Calculated properties

compound	space group	theory	N EFG Vzz [10²¹ V/m²]	field-gradient asymmetry (Vxx − Vyy)/Vzz at the N nucleus	ν_+(¹⁴N) [MHz]
Y2O2(CN2)	P-3m1	r²SCAN+D4	1.50	0.00	0.558